Simulation summary

formula	space group	case	functional	remark	result
Zn3SrBa2	P4/mmm, no. 123	-	r²SCAN	-	imaginary dielectric function ε2 (interband only) at 3 eV 3.2; imaginary dielectric function ε2 (interband only) at 5 eV 3.2
NiTl2O4	Ima2, no. 46	-	r2SCAN+U	-	Tl 6s PDOS per atom integrated over occupied states 0.8; band center ε_6s − E_VBM of occupied Tl states -5.37 eV; Tl 6p PDOS per atom integrated over occupied states 0.7; band center ε_6p − E_VBM of occupied Tl states -3.30 eV; Ni 3d PDOS per atom integrated over occupied states 8.1; band center ε_3d − E_VBM of occupied Ni states -3.31 eV
Y2O2Se	P-3m1, no. 164	-	r²SCAN	-	⟨ħω_LO⟩ 54 meV
SnSbSe2Br	P21/m, no. 11	-	r2SCAN+rVV10	-	Sn 5s PDOS per atom integrated over occupied states 1.9; band center ε_5s − E_VBM of occupied Sn states -5.49 eV; Sn 5p PDOS per atom integrated over occupied states 1.7; Sb 5s PDOS per atom integrated over occupied states 1.9; band center ε_5s − E_VBM of occupied Sb states -8.66 eV; Sb 5p PDOS per atom integrated over occupied states 2.4
Ni5V2O12H4	C2/m, no. 12	-	r2SCAN+U	-	magnetisation μ0M 0.32 T
InP3	R-3m	(01-12) surface, ending in In over P	r²SCAN	-	surface formation energy 0.77 J m-2
Sc2Cd	Cmcm	-	r²SCAN	-	density of states within about 0.2 eV of the Fermi energy 1.093 states/eV per atom
ZnRuFeTa	F-43m, no. 216	-	r²SCAN	-	Ta 5d PDOS per atom integrated over occupied states 4.1; Ta 5d-band center vs. EF (occupied states) -2.79 eV; Fe 3d PDOS per atom integrated over occupied states 6.8; Fe 3d-band center vs. EF (occupied states) -2.26 eV; Ru 4d PDOS per atom integrated over occupied states 7.5; Ru 4d-band center vs. EF (occupied states) -2.67 eV
BaCO3	Pmmn, no. 59	-	r²SCAN	-	c-axis hole effective mass 1.3 m0; b-axis hole mass mh,b 2.3 m0; hole effective mass along a 18 m0
wurtzite GaN	-	diffusion of interstitial nickel, 2+ charge state, unpaired electrons: 2	r²SCAN	-	(0 0 1) in-plane migration barrier 1.50 eV; upper bound for the barrier height of long-range 3-D migration 1.55 eV
In2SrGe	P21/m, no. 11	-	r²SCAN	-	imaginary dielectric function ε2 (interband only) at 3 eV 14; imaginary dielectric function ε2 (interband only) at 5 eV 5.0
CdNaPO4	I-4, no. 82	-	PBEsol	-	lowest Γ-point phonon frequency excluding acoustic modes (imaginary reported as negative) 102.3 cm-1; average high-frequency dielectric constant 2.603; n∞ (orientational average) 1.613; ne − no 0.004
Ni5Pd	Cmmm	(131) surface	r²SCAN	-	work function 4.79 eV
Cu4RhZr	F-43m, no. 216	-	r²SCAN	-	shear modulus of elasticity 68.6 GPa; Young modulus 183 GPa; Poisson's coefficient ν 0.33; mass density 9.37 g/cm^3; K 180 GPa; A^U 0.06
Tl2Ag2US4	C2/m	-	r²SCAN	-	thallium electric field gradient (Vzz) 5.51 ×10²¹ V/m²; ηQ(Tl) 0.89; silver electric field gradient (Vzz) 1.76 ×10²¹ V/m²; ηQ(Ag) 0.17
BeZn3S4	I-42m, no. 121	for T = 300 K	r²SCAN	-	phonon thermal conductivity along the a axis 19 W/(m·K); lattice thermal conductivity κl in the b direction 19 W/(m·K); c-axis lattice thermal conductivity 20 W/(m·K)
Pm-3m ScAl3(110) on I-4 ZnAl2Te4(100)	-	-	r2SCAN+rVV10 with HSE06 band edges	this method failed a lab check: a barrier's change between two metals on one substrate	n-type SBH 1.23 eV; p-type SBH 0.97 eV
Zn2Pd2Ba	Fddd, no. 70	-	r²SCAN	-	Ba-5d N(EF) per eV per Ba atom 0.60; Pd-4d N(EF) per eV per Pd atom 0.13; Zn-3d N(EF) per eV per Zn atom 0.006
Ga3Rh2MnTi3	P-62m, no. 189	-	r²SCAN	-	real part of the dielectric constant at a wavelength of 633 nm 22; ε″(633 nm) 27
P3221 SiO2(01-11) on P21/c La2SiO5(100), fit 3	-	-	r2SCAN+rVV10	-	d_min (film–substrate) 1.62 Å
Sn5AgMg6	Cmmm, no. 65	-	r²SCAN	-	σ_abs/V for a small spherical nanoparticle in water at λ = 400–700 nm 10 μm²/μm³; σ_abs/V for a small spherical nanoparticle in water at λ = 700–1350 nm 1.5 μm²/μm³
antifluorite Na2Te	-	free holes	HSE06 + SOC	-	S at carrier concentration 1e+18 cm⁻³ and T = 300 K 618 μV K⁻¹; S at carrier concentration 1e+19 cm⁻³ and T = 300 K 420 μV K⁻¹; S at carrier concentration 1e+20 cm⁻³ and T = 300 K 230 μV K⁻¹; S at carrier concentration 1e+21 cm⁻³ and T = 300 K 85 μV K⁻¹
Sn2TaS6	R-3, no. 148	strained +1.5% in shear between [11-20] and [0001]	LDA	-	density of states within about 0.2 eV of the Fermi energy 0.231 states/eV per atom
Pd2ThSi2	I4/mmm, no. 139	-	PBEsol + SOC	-	a-axis resistivity at 300 K 25 micro-ohm cm; resistivity ρc at T = 300 K 12 micro-ohm cm